First-principles data

We ran r²SCAN+rVV10 on SnMoAs22Te12Se24 [P1] and found that its volume of the unit cell (Z = 1) is 1567 Å³ and its volume per atom is 26.11 Å³.
When TiTa₂Ge₆ [C222] is calculated with PET-MAD-S 1.6 (machine-learned potential), the volume of the unit cell (18 atoms) is 285.3 Å³ and the volume per atom is 15.85 Å³.
We ran r²SCAN on Mg₃HgTe₄ [I-42m] and found that its unit-cell volume (16 atoms) is 546.7 Å³ and its volume per atom is 34.17 Å³.
When In₂Al₂N₃As [P-4m2] is calculated with r²SCAN, the unit-cell volume (8 atoms) is 122.8 Å³ and the volume per atom is 15.35 Å³.